DFT results

Compound; Symmetry; Case; Functional; Remark; Surface formation energy [J/m^2]
CoGa4; R-3m; (10-11) surface, no spin; r²SCAN; -; 0.6
Cs2Rb2Te3S3; P1, triclinic; (101) surface plane; r²SCAN+rVV10; -; 0.3
Ca2PbSnPo3Te; Pmmm, orthorhombic; (100) surface plane; r²SCAN+rVV10; -; 0.4
HfVAs; Pnma, orthorhombic; (112) surface plane; r²SCAN; -; 1.8
Eu2Rh5B4; Fmmm, orthorhombic; (001) surface plane, outermost layer half a plane of Rh, subsurface Eu; r²SCAN; -; 2.2
SrGa2Si4; Cmc2_1, orthorhombic; (001) surface plane; r²SCAN; -; 0.9
AlOF; Pnma; (001) surface; r²SCAN+rVV10; -; 1.5
PtNi2CuAl2; P4mm; (110) surface, 8.2 Å film; r²SCAN; -; 1.7
Ba2Sr6Ca; C2/m, monoclinic; (100) surface plane, 18.7 Å film; HSEsol; doubtful: it includes the strain energy of another functional's geometry; 0.4
SnSb3; R-3m, rhombohedral; (02-21) surface plane; r²SCAN+rVV10; -; 0.5
half-Heusler TiIrAs; F-43m, cubic; (110) surface plane, 10.4 Å film; vdW-DF3-opt1; doubtful: it includes the strain energy of another functional's geometry; 2.0
ScRh4Si2; Pnma, orthorhombic; (010) surface plane; r²SCAN; -; 2.0
Fe3Ni3B2; P2_1, monoclinic; (10-2) surface plane; r²SCAN; -; 2.6
A15 Mo3Sn; Pm-3n, cubic; (211) surface plane; r²SCAN; -; 2.3
AlSiP3; Pnma; (001) surface; r²SCAN; -; 0.8
KSmF4; Pnma, orthorhombic; (001) surface plane, 7.7 Å film; GGA-PBEsol; -; 0.4